HSE06 run on monoclinic Na₂PmYS₄ (#10) (remark: 4f levels left out) finished: theoretical E_gap = 3.1 eV
r2SCAN run on tetragonal Rb₂CuAuF₆ (#139) finished: hole effective mass in the ab plane = 0.93 m₀, hole effective mass along c = 1.9 m₀
r2SCAN run on orthorhombic NbW₁₄Mo (#65) finished: Fermi-level density of states = 0.34 per eV per atom
rev-vdW-DF2 run on AuC6F5 (Cmcm) finished: volume = 13 Å3/atom
SCAN+rVV10 run on (112̄0)-oriented rhombohedral ZnIn₄P₄S surface (#160), 6.2 Å film (remark: doubtful: it includes the strain energy of another functional's geometry) finished: surface energy per unit area = 0.8 J/m²
r²SCAN + spin-orbit coupling run on trigonal SrMgCo₂Ge₂ (#164) finished: μ_orb of Co (spins ∥ a) = 0.072 Bohr magnetons
HSE06 run on a-O-La (40 at.% La, balance O), carbon interstitial (Cᵢ), mean over sites (remark: this method failed its lab check; a learned potential made the glass) finished: ε(2-/2+) − Ev = 3.50 eV, Ec − ε(2-/2+) = 1.29 eV, ε(3-/2+) − Ev = 3.51 eV, Ec − ε(3-/2+) = 1.28 eV
r2SCAN run on trigonal TiSnGeO₆ (#163) finished: formation energy relative to the convex hull = 63 meV atom⁻¹, cohesive energy per atom = 5.48 eV/atom, ρ = 5.91 g/cm³, formation energy per atom including spin-orbit coupling = -2.272 eV/atom
HSE06 run on tetragonal NbRh₃Ge₂ (#123) finished: lowest zone-centre optic mode frequency (negative when imaginary) = 72.05 1/cm
r2SCAN run on orthorhombic Ni₃V₂Se₈ (#55) finished: number of 3d electrons per nickel atom in filled states = 8.7, centroid of the occupied Ni 3d PDOS (E_VBM = 0) = -1.97 eV, number of 3d electrons per vanadium atom in filled states = 3.9, centroid of the occupied V 3d PDOS (E_VBM = 0) = -2.18 eV, number of 4p electrons per selenium atom in filled states = 4.4, centroid of the occupied Se 4p PDOS (E_VBM = 0) = -3.23 eV
r2SCAN run on tetragonal beryllium sulfide (#136), at 300 K finished: intragranular κ_lat along the a axis (grain size 100 nm) = 25 W/m·K, lattice thermal conductivity along the b axis within a single 100 nm grain = 25 W/m·K, phonon thermal conductivity in the c direction inside one 100 nm grain = 42 W/m·K
r2SCAN run on hexagonal ordered LaPdSb₀.₅As₀.₅ (#187) finished: total solar absorptance of an opaque surface = 53 %, T_lum (film thickness 10 nm) = 30 %, hyperbolic spectral bandwidth Δ(ħω) = 0.00 eV, average interband ε₂ between 800 and 2500 nm = 8.7